formula, method, remark, unrelaxed W_sep [J/m²], interlayer spacing at the contact [Å], work function Φ of the contact [eV], shift of the vacuum level caused by the 2D overlayer [eV]
monolayer phosphorene on Cu(111), r2SCAN+rVV10, -, 1.458, 2.169, 4.952, -0.317
1L MoSSe (Se side down)/Ru(10-10) interface, r2SCAN+rVV10, -, 1.460, 2.29, 4.846, 0.404
1L GaS/TaN(110) interface, r2SCAN+rVV10, the sheet didn't stay whole, 2.387, 2.284, 4.425, 0.249
1L MoS2/Os(10-10) interface, r2SCAN+rVV10, -, 1.865, 2.249, 5.193, -0.214